Simulation summary

Formula; Space group; Theory; Result
GeMoSi; P4/nmm, #129; DFT (r2SCAN); "conventional cell volume 89.94 Å³; number of formula units Z 2"
Li7FeTa8O24; P1; DFT (r2SCAN); "volume of the unit cell 416.8 Å³; number of atoms in the cell 40; volume per atom 10.42 Å³"
Cu3Hg2Nb4; I4/mmm, #139; DFT (r2SCAN); "conventional cell volume 307.4 Å³; number of formula units Z 2; volume per atom 17.08 Å³"
NaLi2As; Fm-3m; DFT (r2SCAN); "unit cell volume 259.3 Å³; number of atoms in the cell 16"